Q: What does DFT-PBEsol give for orthorhombic Ca4AgAu3P4 (space group Imm2, no. 44)?
A: The unit cell volume is 485.5 Å³, the number of atoms in the cell is 24 and the volume per atom is 20.23 Å³.

Q: What does DFT-PBE give for SmB5P (space group P4mm)?
A: The unit cell volume (7 atoms) is 81.47 Å³.

Task: estimate the DFT-r2SCAN result for orthorhombic K2LaO(AsO4) (space group Pna2_1, no. 33).
Answer: unit cell volume 596.9 Å³ and number of atoms in the cell 36

Q: What does DFT-PBE give for monoclinic AgTlB4C4 (space group P2/m, no. 10)?
A: The unit cell volume is 126.5 Å³, the number of formula units Z is 1 and the volume per atom is 12.65 Å³.

Task: estimate the DFT-r2SCAN result for tetragonal Fe3CuAl6 (space group P4/mmm, no. 123).
Answer: unit cell volume (10 atoms) 125.1 Å³

Task: estimate the r²SCAN+rVV10 result for zinc-blende BP (space group F-43m).
Answer: unit cell volume 93.04 Å³ and number of atoms in the cell 8

Task: estimate the DFT-PBEsol result for trigonal Ga3AsSb2 (space group P3m1, no. 156).
Answer: unit cell volume 160.3 Å³, number of formula units Z 1 and volume per atom 26.71 Å³

Q: What does r²SCAN+rVV10 give for InSbTe4 (space group C2/m)?
A: The unit cell volume is 373.3 Å³ and the number of formula units Z is 2.

Q: What does r²SCAN+U give for triclinic MgFe2O3 (space group P-1, no. 2)?
A: The unit cell volume (24 atoms) is 239.3 Å³ and the volume per atom is 9.970 Å³.

Task: estimate the MACE-MPA-0 (machine-learned potential) result for monoclinic CsRbIn2O2 (space group Cm, no. 8).
Answer: unit cell volume 345.2 Å³, number of formula units Z 2 and volume per atom 28.77 Å³

Task: estimate the r²SCANh result for cubic Nb3Sb2Te5 (space group I-43m, no. 217).
Answer: unit cell volume (Z = 4) 957.2 Å³

Q: What does r²SCAN+rVV10 give for AlBNP (space group P-6m2)?
A: The unit cell volume is 59.32 Å³ and the number of formula units Z is 1.

Task: estimate the r²SCAN+U result for KTlCoWO6 (space group Imm2).
Answer: unit cell volume 247.8 Å³ and number of formula units Z 2

Task: estimate the DFT-r2SCAN result for tetragonal W5P4 (space group I4/m, no. 87).
Answer: unit cell volume 282.1 Å³ and number of formula units Z 2

Task: estimate the optPBE-vdW result for triclinic Ag2CdSnS2Se2 (space group P1, no. 1).
Answer: unit cell volume 218.4 Å³, number of atoms in the cell 8 and volume per atom 27.30 Å³

Q: What does DFT-r2SCAN give for rutile-type nickel fluoride?
A: The unit cell volume (6 atoms) is 66.36 Å³.

Q: What does DFT-r2SCAN give for AmZr2F12 (space group C2/m)?
A: The unit cell volume (60 atoms) is 786.6 Å³ and the volume per atom is 13.11 Å³.

Task: estimate the HISS result for tetragonal Ti2ZrNi (space group P4/mmm, no. 123).
Answer: unit cell volume 65.99 Å³ and number of formula units Z 1

Q: What does DFT-HSE06 give for orthorhombic AgScHfSe4 (space group Imma, no. 74)?
A: The unit cell volume (28 atoms) is 707.3 Å³ and the volume per atom is 25.26 Å³.

Q: What does DFT-r2SCAN give for orthorhombic NbMoPt4 (space group Pmmm, no. 47)?
A: The unit cell volume is 92.93 Å³ and the number of formula units Z is 1.

Task: estimate the CHGNet 0.3.0 (machine-learned potential) result for vacancy-ordered double perovskite Cs2TeBr6 (space group Fm-3m).
Answer: unit cell volume 1441 Å³ and number of formula units Z 4

Q: What does PBEsol+D3(BJ) give for Mg3ZnSi2O8 (space group R-3m)?
A: The unit cell volume (hexagonal axes, 42 atoms) is 391.3 Å³ and the volume per atom is 9.316 Å³.

Task: estimate the DFT-PBE result for hexagonal Mn6IrPd (space group P-6m2, no. 187).
Answer: unit cell volume 94.24 Å³ and number of formula units Z 1

Q: What does DFT-r2SCAN give for LuAlB4 (space group Cmmm)?
A: The unit cell volume (24 atoms) is 234.4 Å³.